Simulation summary

Within DFT-r2SCAN, LaMg<sub>2</sub>As<sub>2</sub> (lanthanum magnesium arsenide) in P-3m1, no. 164 is found to have a conventional cell volume of 120.5 Å³ and a number of formula units Z of 1.
Within DFT-PBEsol, Ba<sub>2</sub>IrO<sub>4</sub> (barium iridium oxide) in I4/mmm, no. 139 is found to have a conventional cell volume (14 atoms) of 209.2 Å³.